Sc₈C₃ON₃ [R-3m]
functional: DFT (r2SCAN)
formation energy: -1.55 eV atom⁻¹

ScFe [R-3m]
functional: DFT (r2SCAN)
formation energy: -0.09 eV atom⁻¹

Ca₃Mg₇Sn₄ [C2/m]
functional: DFT (r2SCAN)
formation energy: -0.42 eV atom⁻¹

L12 PdCu₃ [Pm-3m]
functional: MACE-MPA-0 (a learned potential that was trained on PBE), at its own relaxed structure and not DFT's
formation energy: -0.11 eV atom⁻¹

Y₂Cd₃Si₂ [C2/m]
functional: DFT (PBEsol)
formation energy: -0.50 eV atom⁻¹

CoNiGeSi [Pmc2₁]
functional: DFT (PBEsol)
formation energy: -0.46 eV atom⁻¹

Rb₂VSeS₂ [C2/m]
functional: r²SCAN+rVV10
formation energy: -1.35 eV atom⁻¹

LaSeF [R-3m]
functional: SevenNet-0 (machine-learned potential)
formation energy: -2.95 eV atom⁻¹

V₅Pd₂Au₄ [I4/mmm]
functional: DFT (r2SCAN)
formation energy: -0.13 eV atom⁻¹

Ag₂PbSbCl₈ [P2/m]
functional: r²SCAN+rVV10
formation energy: -0.94 eV atom⁻¹

Zr₄SnC₂As [P-6m2]
functional: SG4
formation energy: -1.01 eV atom⁻¹

SnPbC₃Si₃ [Pm]
functional: DFT (LDA)
formation energy: 0.60 eV atom⁻¹